{"compound": "RhSn2", "space_group": "I4/mcm", "method": "HSE06", "unit-cell volume (12 atoms) [Å³]": 232.9}